Computed values

crystal & space group & case & theory & remark & result \\
\hline
Co1 Nb1 Pt1 V1 & Pmmm, no. 47 & - & DFT (r2SCAN) & - & mean Bader charge (Nb) 1.02 e; mean Bader charge (V) 0.96 e; mean Bader charge (Co) -0.36 e; mean Bader charge (Pt) -1.63 e \\
SrC2-II & C2/c & - & hybrid DFT (HSE06) & - & calculated band gap 3.41 eV \\
calcium-ferrite-type CaCo$_{2}$O$_{4}$ & - & point defect $\mathrm{H_{i}}$, in the growth that favours it most & r2SCAN with HSE06 band edges & - & formation energy with Fermi level in mid gap 1.55 eV \\
Ga2 Zr1 & Imma, no. 74 & - & DFT (r2SCAN) & - & field gradient Vzz (Zr) -3.94 ×10²¹ V/m²; field gradient's asymmetry (Zr) 0.04; quadrupole coupling size (Zr) 16.8 MHz; highest NQR line (Zr) 5.03 MHz; field gradient Vzz (Ga) 5.72 ×10²¹ V/m²; field gradient's asymmetry (Ga) 0.01 \\
Al14 Mg3 O24 & Cm, no. 8 & - & DFT (r2SCAN) & signs depend on the cell's orientation & second-harmonic coefficient (d32) 0.09 pm/V; second-harmonic coefficient (d13) -0.08 pm/V; second-harmonic coefficient (d11) 0.04 pm/V; second-harmonic coefficient (d33) -0.04 pm/V; second-harmonic coefficient (d12) -0.04 pm/V; second-harmonic coefficient (d31) -0.03 pm/V \\
C15 ScAl$_{2}$ & Fd$\bar{3}$m, no. 227 & - & DFT (r2SCAN) & - & interband ε2 (0.5 eV) 49; interband ε2 (0.75 eV) 20; interband ε2 (1 eV) 21; interband ε2 (1.25 eV) 27; interband ε2 (1.5 eV) 34; interband ε2 (2 eV) 39 \\
Hg2 Mo1 N4 W1 & P$\bar{6}$m2, no. 187 & - & hybrid DFT (HSE06) & - & density of states within about 0.2 eV of the Fermi level 0.265 states/eV per atom \\
Al5 Co1 Ta1 & P4/mmm, no. 123 & - & DFT (r2SCAN) & - & mean Bader basin volume (Ta) 22.0 Å³; mean Bader basin volume (Co) 28.5 Å³; mean Bader basin volume (Al) 11.1 Å³ \\